DFT results

At the r2SCAN level, Cr4RhPd (space group F-43m, no. 216) shows a states at the Fermi level per eV per atom of its element (Cr 3d) of 0.77, a states at the Fermi level per eV per atom of its element (Rh 4d) of 0.94 and a states at the Fermi level per eV per atom of its element (Pd 4d) of 0.45. According to HSE06, ordered Sr3Al0.5Ga0.5O (space group P4/mmm, no. 123) (ordering with P4/mmm symmetry, 67% of pairs unlike) (remark: doubtful: it includes the strain energy of another functional's geometry) has an energy relative to the Fm-3m order of -0.078 meV/atom. At the r2SCAN level, La4AgIn3 (space group P4/mmm, no. 123) shows a reflectance (450 nm) of 54 %, a reflectance (550 nm) of 61 %, a reflectance (633 nm) of 60 % and a reflectance (650 nm) of 59 %. At the r2SCAN level, In4PSb3 (space group Amm2) (on the lattice of Ga4PSb3) shows a mean distance to the nearest neighbour of 2.548 Å and a mean distance from the In site to its 4 nearest neighbours of 2.609 Å. At the HSE06 level, C9H12N4O4S (space group P-1, no. 2) shows a calculated band gap of 3.91 eV. According to PBEsol, Co3Sn4 (space group R-3m) (on the lattice of Rh3Sn4) has an elastic constant C13 of 57.11 GPa, an elastic constant C33 of 81.86 GPa, an elastic constant C44 of 29.66 GPa, a largest spin moment on one atom of 0.951 μB, a Poisson's ratio (Hill average) of 0.366 and a longitudinal speed of sound in a polycrystal of 3.330 km/s. At the r2SCAN+rVV10 level, R-3m CdCl2(0001) on P-6m2 InSe(0001) shows a work of separation of 0.23 J/m², a shortest distance across of 3.81 Å and an interface dipole of 0.01 eV. According to r2SCAN+rVV10, P63/mmc TiSe(10-10) on R3m InSe(0001) (remark: this method failed a lab check: work of separation) has a work of separation of 0.269 J/m².